Simulation summary

TiV2N [P4/nmm], (001) surface
functional: RPBE
adsorption energy of whole NH3 in RPBE: -0.35 eV